Calculated properties

AlCu (P4/mmm) by r2SCAN+SOC -> unit cell volume (Z = 1) 25.99 Å³
PaTiN3 (Pnma) by DFT-r2SCAN -> volume of the unit cell 235.8 Å³, number of atoms in the cell 20
Ga2Al2PAs3 (Fmm2) by PET-OMat-S (machine-learned potential) -> unit cell volume (32 atoms) 733.5 Å³
BiSbO3 (P41, tetragonal) by DFT-PBEsol -> cell volume V (20 atoms) 308.8 Å³, volume per atom 15.44 Å³
BaSrPt2Pb6 (Amm2, orthorhombic) by DFT-PBEsol -> conventional cell volume 579.0 Å³, number of formula units Z 2
CaFeCO2 (P4/mmm, tetragonal) by DFT-PBE -> unit-cell volume 56.86 Å³, number of atoms in the cell 5
Ca2MgIn3Zn4 (C222, orthorhombic) by DFT (LDA) -> unit cell volume 417.1 Å³, number of atoms in the cell 20
La3Se4 (I-43d) by B3LYP -> volume of the unit cell 787.9 Å³, number of atoms in the cell 28, volume per atom 28.14 Å³
PtWO4 (Cmmm, orthorhombic) by r2SCAN+rVV10 -> unit cell volume (Z = 2) 164.6 Å³, volume per atom 13.72 Å³
Au5Ni (P4/mmm, tetragonal) by DFT-PBEsol -> unit-cell volume 95.28 Å³, number of atoms in the cell 6
CdZn3S4 (P3m1, trigonal) by DFT-PBE -> volume of the unit cell 173.0 Å³, number of formula units Z 1
MgO (P42/mnm, tetragonal) by PET-OMat-S (machine-learned potential) -> unit cell volume 102.2 Å³, number of formula units Z 4
TiSiO4 (Cmmm, orthorhombic) by MACE-MPA-0 (machine-learned potential) -> volume of the conventional unit cell 111.1 Å³, number of atoms in the cell 12
orthorhombic CoP by DFT-r2SCAN -> unit-cell volume 90.48 Å³, number of atoms in the cell 8
Sr5Rh16O32 (P1) by DFT-r2SCAN -> cell volume V 616.4 Å³, number of atoms in the cell 53, volume per atom 11.63 Å³
V6IrGe (Pm-3, cubic) by rVV10 -> unit-cell volume 110.2 Å³, number of formula units Z 1, volume per atom 13.77 Å³
Sr2Hg3Al (P-6m2, hexagonal) by DFT-PBEsol -> unit cell volume (Z = 1) 161.2 Å³, volume per atom 26.87 Å³
A15 V3Sn (Pm-3n, cubic) by DFT-PBEsol -> unit cell volume (8 atoms) 117.6 Å³
KLiTe2 (P63/mmc, hexagonal) by PW91 -> unit cell volume 289.2 Å³, number of formula units Z 2
C4H21NO6 (P21/m, monoclinic) by optB88-vdW -> unit cell volume 488.2 Å³, number of formula units Z 2
InB6N4As3 (Imm2) by DFT-r2SCAN -> unit-cell volume 288.2 Å³, number of formula units Z 2
Zr3Ti3MgSe2 (P-62m) by r2SCAN+rVV10 -> cell volume 164.4 Å³, number of formula units Z 1
VRu2Zn (P4/mmm) by DFT-r2SCAN -> unit cell volume 53.45 Å³, number of formula units Z 1
Nb2Ti2CN3 (Cmmm, orthorhombic) by DFT-PBEsol -> unit cell volume 161.6 Å³, number of atoms in the cell 16, volume per atom 10.10 Å³
MgCuSe2 (P-6m2, hexagonal) by DFT (LDA) -> volume of the unit cell (Z = 1) 83.81 Å³, volume per atom 20.95 Å³
AgZn2GaS4 (I-42m, tetragonal) by HSE06+D3 -> unit cell volume 320.0 Å³, number of formula units Z 2, volume per atom 20.00 Å³
Ce2Sb (I4/mmm, tetragonal) by DFT-r2SCAN -> conventional cell volume (Z = 4) 373.4 Å³
RbTl2NbSe4 (I-42m, tetragonal) by PET-OMat-S (machine-learned potential) -> unit cell volume 551.4 Å³, number of formula units Z 2
Cu3ZrO4 (P-1, triclinic) by DFT-r2SCAN -> cell volume (80 atoms) 924.0 Å³
V7(BO3)8 (P1, triclinic) by r2SCAN+U -> volume of the conventional unit cell (39 atoms) 358.0 Å³
cubic SnTe by DFT-PBEsol -> unit cell volume 248.5 Å³, number of atoms in the cell 8
SiGe5N8 (I-4) by DFT-PBEsol -> unit-cell volume (28 atoms) 307.6 Å³